crystal	symmetry	case	functional	remark	result
MnPF	P-1	-	r2SCAN	-	main component Vzz of the EFG tensor at F -5.24 ×10²¹ V/m²; asymmetry parameter of the electric field gradient at F 0.41
junction between Ba0.5Sr0.5Hf0.5Ge0.5O3 and La0.5Bi0.5Al0.25Sc0.75O3 (substrate: KNbO3(001))	-	-	a dielectric-dependent hybrid with spin–orbit coupling	-	valence-band edge of the first layer above that of the second layer -1.024 eV; theoretical bandgap of the first layer 6.757 eV; theoretical bandgap of the second layer 4.114 eV
MgCaS2	P4/mmm, no. 123	-	DSH	-	theoretical band gap 3.56 eV
AgInSn	F-43m	-	LDA	-	density of states within about 0.2 eV of the Fermi energy 0.377 states/eV per atom; average Fermi velocity 11.77 10⁵ m/s; Voigt–Reuss–Hill shear modulus 13.21 GPa; Young's modulus E in the Hill approximation 37.37 GPa; elastic constant C11 90.29 GPa; elastic constant C12 64.35 GPa
SrZnMnP2O8	P-1, no. 2	at 600 K	r²SCAN+U	-	heat-carrier mean free path (median) 9.8 nm; median velocity of the phonons responsible for heat conduction 2.8 km/s; κ-weighted median phonon relaxation time 3.2 ps
ZnBa2Se2F2	P-4m2, no. 115	-	r2SCAN	-	elastic constant C11 101 GPa; elastic constant C12 25.6 GPa; elastic constant C13 40.5 GPa; elastic constant C33 63.6 GPa; elastic constant C44 36.0 GPa; elastic constant C66 24.8 GPa
AgMg3S4	Pm-3m	-	r2SCAN	-	Bader volume averaged over Ag sites 16.0 Å^3; Bader volume averaged over Mg sites 5.7 Å^3; Bader volume averaged over S sites 27.3 Å^3
ScAgP2S6	P-31c, no. 163	-	r²SCAN+rVV10	without LO-TO splitting	highest Γ-point phonon frequency 567 cm-1